First-principles data

## K2Hf(AsO4)2 in P-3
r²SCAN results
3p-projected electron count per K site in the occupied bands: 6.0
normalized first moment of the occupied K 3p projected density of states about the VBM: -11.02 eV
5d-projected electron count per Hf site in the occupied bands: 1.7
normalized first moment of the occupied Hf 5d projected density of states about the VBM: -3.18 eV
4s-projected electron count per As site in the occupied bands: 0.5
normalized first moment of the occupied As 4s projected density of states about the VBM: -7.82 eV

## CaIrGa3Al in Pmma
r²SCAN results
5d-projected electron count per Ir site in the occupied bands: 8.2
Ir 5d-band center vs. E_F (occupied states): -3.31 eV
4s-projected electron count per Ga site in the occupied bands: 1.2
Ga 4s-band center vs. E_F (occupied states): -6.36 eV
4p-projected electron count per Ga site in the occupied bands: 2.3
Ga 4p-band center vs. E_F (occupied states): -3.13 eV

## Ba3Y2WO9 in P-3m1
r²SCAN results
5p-projected electron count per Ba site in the occupied bands: 5.9
normalized first moment of the occupied Ba 5p projected density of states about the VBM: -11.16 eV
4d-projected electron count per Y site in the occupied bands: 1.3
normalized first moment of the occupied Y 4d projected density of states about the VBM: -2.18 eV
5d-projected electron count per W site in the occupied bands: 3.1
normalized first moment of the occupied W 5d projected density of states about the VBM: -4.38 eV

## Cr2Pt9In in P4/mmm
r²SCAN results
5p-projected electron count per In site in the occupied bands: 2.1
In 5p-band center vs. E_F (occupied states): -4.83 eV